Computed values

TiSe (R-3m)
functional: r2SCAN
volume of the conventional unit cell (hexagonal axes): 932.0 Å³
number of formula units Z: 27

PdNi2S4 (Cmmm)
functional: PBEsol
unit-cell volume: 209.7 Å³
number of formula units Z: 2

Ta3Hf2C5 (C2/m)
functional: PBE
volume of the unit cell (20 atoms): 234.2 Å³

Co4RuSi10 (I4/mmm)
functional: PET-OMat-S (machine-learned potential)
cell volume (30 atoms): 399.5 Å³
volume per atom: 13.32 Å³

Cu
functional: optB88-vdW
unit cell volume (4 atoms): 47.01 Å³

HfGeO4 (I41/amd)
functional: OFR2
unit cell volume (Z = 4): 275.7 Å³
volume per atom: 11.49 Å³

Co3Ge2Si (P1)
functional: r2SCAN
unit cell volume: 276.0 Å³
number of formula units Z: 4
volume per atom: 11.50 Å³

Re2Se3Te (P3m1)
functional: rev-vdW-DF2
volume of the conventional unit cell (6 atoms): 128.2 Å³
volume per atom: 21.37 Å³

ScAsTe (Pnma)
functional: r2SCAN
volume of the unit cell (Z = 4): 270.0 Å³

AlHf2Ge3 (Amm2)
functional: r2SCAN
unit-cell volume (Z = 2): 211.7 Å³
volume per atom: 17.64 Å³

IrZn4C3 (P-3)
functional: r2SCAN
unit-cell volume: 985.6 Å³
number of formula units Z: 10
volume per atom: 12.32 Å³

ZrK2H6 (P-62m)
functional: r2SCAN+rVV10
unit cell volume: 113.9 Å³
number of formula units Z: 1

AlZr6N8 (Fm-3m)
functional: r2SCAN
cell volume V (Z = 4): 730.8 Å³
volume per atom: 12.18 Å³

V3ScAs5 (P-62m)
functional: PBEsol
unit cell volume: 204.7 Å³
number of formula units Z: 1
volume per atom: 22.75 Å³

WNb2Ta3 (Cmmm)
functional: r2SCAN
unit cell volume: 211.2 Å³
number of atoms in the cell: 12

In2CeLa2 (Immm)
functional: PBEsol
volume of the unit cell (10 atoms): 298.2 Å³